Computed values

## Fd-3m ZrMo2(111) on Fd-3m ScNi2(111)
r2SCAN+rVV10 results
work of separation (WoS): 4.89 J m⁻²
shortest interatomic distance across the interface: 2.45 Å
contact potential: -0.14 eV

## PdRuZr4 (Cmmm, no. 65)
DFT (r2SCAN) results
Zr 4d PDOS at EF (states/eV/Zr atom): 0.72
Ru 4d PDOS at EF (states/eV/Ru atom): 0.44
Pd 4d PDOS at EF (states/eV/Pd atom): 0.35

## KY2I7 (Cmmm)
r2SCAN+rVV10 results
EFG Vzz (K): -0.48 ×10²¹ V/m²
asymmetry parameter of the electric field gradient at K: 0.36
absolute value of eQV_zz/h at the potassium nucleus: 0.696 MHz
frequency of the uppermost K NQR line: 0.355 MHz
EFG Vzz (Y): 1.42 ×10²¹ V/m²
asymmetry parameter of the electric field gradient at Y: 0.57

## RhLiNa2H6 (Fm-3m, no. 225)
PET-OMAD-S (machine-learned potential) results
formation enthalpy: -0.4 eV per atom

## VAgBr6 (R-3, no. 148)
r2SCAN with spin–orbit coupling results
spin-orbit-induced spin splitting in the valence band: 0.00 meV
valence-band spin-splitting coefficient α: 0.00 eV Å
conduction band spin-splitting energy: 0.00 meV
conduction band spin splitting parameter αc: 0.00 eV Å

## AlRh2Nb (P4/mmm, no. 123)
DFT (PBEsol) results
remark: without LO-TO splitting
highest phonon wavenumber at q = 0 (without LO–TO splitting): 341 cm-1

## BaCuAs (P-6m2)
hybrid DFT (HSE06) results
calculated lowest direct bandgap: 1.279 eV

## Pd3BaO4 (Pm-3n, no. 223)
DFT (r2SCAN) results
wavelength of the reflectance dip: 620 nm
reflectivity at the bottom of the spectral dip: 31 %

## Be3S2H2Se2 (Fdd2, no. 43)
r2SCAN+rVV10 results
theoretical density: 2.92 g/cc
energy relative to the most stable decomposition products: 40 meV per atom
cohesive energy (E_coh): 3.82 eV per atom

## VTaLi4O6 (C2, no. 5)
r2SCAN+U results
electron effective mass at 4° from [101]: 2.4 m0
me* along b: 3.8 m0
electron effective mass at 4° from [10−1]: 11 m0

## AuZn(110)/YFeO3(100) interface
r2SCAN+rVV10 results
shortest interatomic distance across the interface: 1.94 Å
interfacial dipole: 0.768 eV

## Y2C3N6 (R-3c, no. 167)
r2SCAN shifted to the HSE06 gap results
n∞: 1.89
ion-clamped dielectric constant: 3.55
index of refraction at 589 nm: 1.94
long-wavelength birefringence: 0.564
optical birefringence at 589 nm: 0.625
Abbe number Vd: 24

## Cs3Bi2PuTe6 (C2/m)
r2SCAN+rVV10 results
electron DOS effective mass: 12 m0
effective density of states at the conduction band edge at 300 K: 1e+21 per cm³
gap to the next-higher conduction band in the same spin channel: 0.00 eV
energy separation to the opposite-spin conduction band minimum: 0.61 eV
mh* (DOS): 16 m0
NV (300 K): 1.5e+21 per cm³

## IrSi on top of BeTe(110)
DFT (r2SCAN) results
interfacial energy γ: 1.55 J m⁻²

## Ag2BaSiTeSe3 (P1, no. 1)
r2SCAN+rVV10 and r2SCAN results
remark: signs depend on the cell's orientation
piezoelectric coefficient e21: 0.00 C m⁻²
piezoelectric coefficient e22: 0.27 C m⁻²
piezoelectric coefficient e23: 0.07 C m⁻²
piezoelectric coefficient e24: -0.06 C m⁻²
piezoelectric coefficient e25: 0.00 C m⁻²
piezoelectric coefficient e26: -0.15 C m⁻²

## a-O-Sc (40 at.% Sc, balance O)
hybrid DFT (HSE06) results
remark: a learned potential made the glass
calculated band gap including tail states: 5.48 eV